First-principles data

When frankdicksonite (BaF₂) is calculated with r²SCAN+rVV10, the unit cell volume (Z = 4) is 234.0 Å³ and the volume per atom is 19.50 Å³.
When Nb4B2SnS (Amm2) is calculated with DFT-r2SCAN, the unit cell volume is 245.2 Å³ and the number of formula units Z is 2.
We ran optB86b-vdW on SnBr₂ (No. 62) and found that its unit cell volume is 369.1 Å³, its number of formula units Z is 4 and its volume per atom is 30.76 Å³.
When RbLuMgS₃ (No. 63) is calculated with r²SCAN+rVV10, the unit cell volume (Z = 4) is 613.0 Å³.
We ran r²SCAN+U on Li₂AgFeCl₆ (No. 148) and found that its unit cell volume (hexagonal axes) is 632.1 Å³, its number of atoms in the cell is 30 and its volume per atom is 21.07 Å³.
When Mg₄TeSe₃ (No. 160) is calculated with DFT (LDA), the unit cell volume (hexagonal axes) is 662.1 Å³, the number of atoms in the cell is 24 and the volume per atom is 27.59 Å³.
We ran r²SCAN+U on BaLaV2O6 (P42/mmc) and found that its unit cell volume (Z = 2) is 242.8 Å³.
When AuCdGaTe₃ (No. 1) is calculated with DFT-HSE06, the unit cell volume is 190.2 Å³, the number of formula units Z is 1 and the volume per atom is 31.70 Å³.
We ran DFT-r2SCAN on Cu₃In₃SnBi₂ (No. 156) and found that its unit cell volume is 208.0 Å³ and its number of formula units Z is 1.
We ran GFN1-xTB (tight binding) on Zr2S (P-3m1) and found that its unit cell volume is 74.79 Å³ and its number of formula units Z is 1.
We ran DFT-r2SCAN on ScCrAl₅ (No. 123) and found that its unit cell volume is 121.7 Å³, its number of atoms in the cell is 7 and its volume per atom is 17.38 Å³.
When HfTi₂ZrN₄ (No. 10) is calculated with PET-OMat-S (machine-learned potential), the unit cell volume is 86.49 Å³ and the number of formula units Z is 1.
When LaZr₂Al (No. 63) is calculated with MACE-MPA-0 (machine-learned potential), the unit cell volume is 412.5 Å³ and the number of atoms in the cell is 16.
We ran DFT-r2SCAN on NaCaSbTe3 (P3m1) and found that its unit cell volume is 194.9 Å³ and its number of atoms in the cell is 6.
When Cs₃RbS₂ (No. 115) is calculated with DFT (LDA), the unit cell volume is 237.2 Å³, the number of formula units Z is 1 and the volume per atom is 39.53 Å³.
We ran DFT-r2SCAN on ZnBe₂N₂ (No. 160) and found that its unit cell volume (hexagonal axes) is 122.5 Å³ and its number of formula units Z is 3.
We ran DFT-HSE06 on NbVO₅ (No. 129) and found that its unit cell volume is 187.8 Å³ and its number of atoms in the cell is 14.
We ran SCAN on Mg₂BeCd₂HgS₆ (No. 6) and found that its unit cell volume is 267.1 Å³ and its number of formula units Z is 1.
When VNiSi (No. 216) is calculated with DFT-PBE, the unit cell volume is 165.4 Å³ and the number of formula units Z is 4.
We ran r²SCAN+rVV10 on La₃YP₄ (No. 13) and found that its unit cell volume (Z = 2) is 423.0 Å³.
We ran r²SCAN+rVV10 on CdTh₅Se₄ (No. 63) and found that its unit cell volume (40 atoms) is 1066 Å³.
When CuBiTe (No. 31) is calculated with BEEF-vdW, the unit cell volume (6 atoms) is 161.1 Å³.
We ran PET-OMAD-S (machine-learned potential) on ZrNbCN (No. 156) and found that its unit cell volume (4 atoms) is 45.52 Å³.
When CsIrTe₂ (No. 164) is calculated with DFT-r2SCAN, the unit cell volume (Z = 1) is 124.9 Å³.
When SnSiO₄ (No. 82) is calculated with DFT-HSE06, the unit cell volume is 220.8 Å³ and the number of formula units Z is 2.
When W2Ir3Zn (P4/mmm) is calculated with DFT (LDA), the unit cell volume (6 atoms) is 84.40 Å³.
We ran PET-OMat-S (machine-learned potential) on BaMgZn₂Ge₂ (No. 12) and found that its unit cell volume (12 atoms) is 269.4 Å³.
When MgAs₂O₅ (No. 2) is calculated with DFT-r2SCAN, the unit cell volume is 507.8 Å³, the number of formula units Z is 4 and the volume per atom is 15.87 Å³.
When CrMnSi₂P₄ (No. 7) is calculated with DFT-r2SCAN, the unit cell volume (Z = 2) is 314.6 Å³.
We ran HSEsol on Tl₂Ga₂AlAs₅ (No. 160) and found that its unit cell volume (hexagonal axes, 30 atoms) is 750.7 Å³ and its volume per atom is 25.02 Å³.
We ran DFT-r2SCAN on Y₂Cu₂Se (No. 187) and found that its unit cell volume is 107.1 Å³ and its number of atoms in the cell is 5.
We ran DFT-PBE on Sr₂MgSb₂ (No. 72) and found that its unit cell volume (20 atoms) is 686.6 Å³.